Calculated properties

Task: estimate the MACE-MPA-0 (machine-learned potential) result for lead tin selenide (Pb3SnSe4) (space group Cmmm).
Answer: unit cell volume (Z = 2) 473.5 Å³

Task: estimate the GGA-PBEsol result for Cu2GeTe3 (space group Imm2).
Answer: unit-cell volume (12 atoms) 314.1 Å³

Q: What does r²SCAN give for W3Mo2Si10 (space group Fmmm)?
A: The cell volume is 804.7 Å³, the number of formula units Z is 4 and the volume per atom is 13.41 Å³.

Task: estimate the r²SCAN result for the Li-Au-Ga compound Li2AuGa (space group F-43m).
Answer: conventional cell volume 235.1 Å³ and number of formula units Z 4

Q: What does HSE give for Ag2ZnSiTe4 (space group I-4)?
A: The conventional cell volume is 481.9 Å³ and the number of atoms in the cell is 16.

Task: estimate the GGA-PBEsol result for Au3Ag2In2 (space group C2/m).
Answer: unit cell volume (Z = 2) 261.4 Å³ and volume per atom 18.67 Å³

Task: estimate the GGA-PBEsol result for the Y-Zn compound YZn5 (space group P6/mmm).
Answer: unit cell volume (Z = 1) 97.32 Å³

Task: estimate the PET-OMAD-S (machine-learned potential) result for ordered Cd0.6Zn0.4S0.6Te0.2Se0.2 (space group P1).
Answer: cell volume V (20 atoms) 491.6 Å³

Task: estimate the r²SCAN result for the V-Ru-Ga compound V2RuGa (space group Immm).
Answer: conventional cell volume 107.9 Å³ and number of atoms in the cell 8

Task: estimate the r2SCAN+D3(BJ)-ATM result for KInGe2O6 (space group C2/c).
Answer: volume of the conventional unit cell 532.2 Å³ and number of atoms in the cell 40

Task: estimate the LDA result for CaRu2S4O2 (space group C2).
Answer: unit-cell volume 284.2 Å³ and number of atoms in the cell 18

Task: estimate the PET-OMAD-S (machine-learned potential) result for the Ni-Cu-Sn compound Ni3Cu3Sn2 (space group Pm).
Answer: cell volume V (8 atoms) 104.1 Å³

Q: What does r²SCAN give for thulium rhenium carbide (Tm2ReC2) (space group Pnma)?
A: The unit-cell volume (Z = 4) is 315.2 Å³.

Task: estimate the r2SCAN+rVV10 result for WTeO6 (space group P21/c).
Answer: unit cell volume 192.6 Å³ and number of atoms in the cell 16

Task: estimate the r²SCAN result for CaFeBiHfO6 (space group R3) (remark: not the ground state).
Answer: conventional cell volume (hexagonal axes) 399.7 Å³ and number of atoms in the cell 30

Task: estimate the OFR2 result for scandium tungsten fluoride (ScWF6) (space group Fm-3m).
Answer: unit cell volume 527.7 Å³ and number of atoms in the cell 32

Q: What does MACE-MPA-0 (machine-learned potential) give for wurtzite Si0.5Ge0.5?
A: The conventional cell volume is 87.49 Å³ and the number of atoms in the cell is 4.

Q: What does OFR2 give for W6PbGe2P3 (space group Cmm2)?
A: The volume of the conventional unit cell (Z = 2) is 376.4 Å³.

Task: estimate the SevenNet-0 (machine-learned potential) result for clinopyroxene MgGeO3 (space group C2/c).
Answer: cell volume V 452.3 Å³, number of atoms in the cell 40 and volume per atom 11.31 Å³

Q: What does MACE-MPA-0 (machine-learned potential) give for NiF3 (space group Pm-3m)?
A: The cell volume (4 atoms) is 58.23 Å³.

Task: estimate the r2SCAN+rVV10 result for yttrium metaborate (space group Cccm).
Answer: volume of the unit cell 388.0 Å³ and number of atoms in the cell 40

Q: What does r2SCAN+rVV10 give for antifluorite potassium selenide?
A: The volume of the conventional unit cell is 443.9 Å³ and the number of formula units Z is 4.

Q: What does GGA-PBEsol give for the Y-Ag-Zn compound YAg2Zn2 (space group I4/mmm)?
A: The volume of the conventional unit cell (Z = 2) is 186.4 Å³.

Q: What does HSE give for Li6Cu4Be5TiSn4S20 (space group I-4)?
A: The cell volume (Z = 2) is 1516 Å³ and the volume per atom is 18.95 Å³.